First-principles data

compound, space group, method, remark, total magnetization [μB per formula unit]
Li₄PuO₅, I4/m, r2SCAN meta-GGA, -, 0.00
Hf₂Zr₄C₄O₃, P2₁/m, DFT (PBEsol), -, 0.00
Hf₄CoCuP₂, Pm, r2SCAN meta-GGA, -, 0.00
UPb, Pm3̄m, HSE06 hybrid DFT, another spin order may be lower, 3.73
RbSrPuCl₆, P3̄1c, r2SCAN+rVV10, -, 5.00
CrAmOS₂, C2/m, r2SCAN meta-GGA, -, 9.0
SnBr₂, C2/m, rVV10, -, 0.00
Pr₂ZnO₄, C2/m, r2SCAN meta-GGA, 4f moments left out, 0.00
stannite-type CuMn2InSe4, I-42m, DFT (PBEsol), -, 0.00
Y₂MnNi₄As₃, P4̄m2, DFT (PBEsol), another spin order may be lower, 3.51
CsHgGaTe₃, C2/c, r2SCAN meta-GGA, -, 0.00
FeI₃, P6₃/mcm, DFT-LDA, other calculations of this phase find no net moment, 1.05
SrCu₄Si₂, Cmmm, r2SCAN meta-GGA, -, 0.00
NaAg₂PS₄, I4̄2m, HSE06 hybrid DFT, -, 0.00
WC-type VC, -, DFT (PBEsol), another spin order may be lower, 0.56
V₃Te₄, C2/m, r2SCAN meta-GGA, other calculations of this phase find no net moment, 6.71
CuCdAlS₃, Cm, r2SCAN meta-GGA, -, 0.00
MgNiO(BO3), Pnma, r2SCAN+U, -, 0.00
La₃Pd₄Sb₄, Immm, r2SCAN meta-GGA, -, 0.00
PtHg₂, P4/mmm, r2SCAN meta-GGA, -, 0.00
Re₅Al₈, I4/mmm, r2SCAN meta-GGA, the magnetic order is undecided, 0.93
Ir₃TeBr₇, Cm, r2SCAN+rVV10, -, 0.00
In2TaO5, Cmmm, r2SCAN meta-GGA, -, 0.00
Ti5Si2O, P21/m, r2SCAN meta-GGA, the magnetic order is undecided, 0.00